DFT results

1. rock-salt ZrN (Fm-3m), +3% biaxial strain in the (111) plane, other dimensions held: HSE06 calculated band gap 0.00 eV; vs expt.: unstrained ZrN (NaCl type, Fm-3m): band gap 0 eV (a metal, no gap)
2. indium(I) iodide (Cmcm), on the r2SCAN+rVV10 structure: HSE06 calculated band gap 1.40 eV
3. InFeF6 (P-1): r²SCAN+rVV10 calculated band gap 2.73 eV
4. Rb3OI (P63/mmc), (11-20) surface plane, 7.7 Å film: HSEsol+SOC calculated band gap 2.06 eV
5. Ag3TeBr2Cl6 (C2/m): HSE06 calculated band gap 0.00 eV
6. tetragonal thallium indium diselenide, on the r2SCAN+rVV10 structure: G0W0 from HSE06 calculated band gap 1.64 eV; vs expt.: band gap 1.2 eV (indirect)
7. KCu15Ga16Te32 (P-4): HSEsol calculated band gap 1.33 eV
8. La2Au2Ga (P4/mbm), (100) surface plane, 15.7 Å film: HSE06 calculated band gap 0.00 eV
9. Y6Rh5Pt (Cmmm): r2SCAN calculated band gap 0.00 eV
10. C2H12N2O16S3U2 (P1): HSE06 calculated band gap 4.27 eV
11. ZnCd2S3 (P-3m1): r²SCAN+D3(BJ)-ATM calculated band gap 0.54 eV
12. ZnMoN2 (P63/mmc): HSE06 calculated band gap 0.98 eV
13. DyHS (P-6m2): HSE06 (remark: 4f levels left out) calculated band gap 2.41 eV
14. Rb4SrBr6 (R-3c): HSE06 calculated band gap 5.49 eV
15. BaUON2 (P4/mmm): HSE06 calculated band gap 1.44 eV
16. LaPt2Si (Cmcm): r2SCAN calculated band gap 0.00 eV